r²SCAN gives Al$_3$La$_2$Pd in R-3m a states at the Fermi level per eV per atom of its element (La 5d) of 0.70, a states at the Fermi level per eV per atom of its element (La 4f) of 0.089, a states at the Fermi level per eV per atom of its element (Pd 4d) of 0.24 and a states at the Fermi level per eV per atom of its element (Al 3p) of 0.28.

r²SCAN gives MgPt7Ge2 in I4/mmm a states at the Fermi level per eV per atom of its element (Pt 5d) of 0.47, a states at the Fermi level per eV per atom of its element (Ge 4s) of 0.070 and a states at the Fermi level per eV per atom of its element (Ge 4p) of 0.27.